Simulation summary

spin-polarised G0W0@r2SCAN (with r2SCAN+U's spin-orbit coupling added) predicts that szomolnokite (FeSO4·H2O) (start: r²SCAN) has a band gap by G0W0 from r2SCAN with spin-orbit coupling of 4.97 eV, a splitting of the conduction edge between the spins by G0W0 from r2SCAN with spin-orbit coupling of 0.00 eV and a margin from the conduction edge up to the lowest empty d level by G0W0 from r2SCAN with spin-orbit coupling of 0.00 eV. spin-polarised G0W0@r2SCAN (with r2SCAN+U's spin-orbit coupling added) gives MgCr2S4 [Fd-3m] (start: r²SCAN) a band gap by G0W0 from r2SCAN with spin-orbit coupling of 2.53 eV, a splitting of the conduction edge between the spins by G0W0 from r2SCAN with spin-orbit coupling of 0.11 eV and a margin from the conduction edge up to the lowest empty d level by G0W0 from r2SCAN with spin-orbit coupling of 0.00 eV.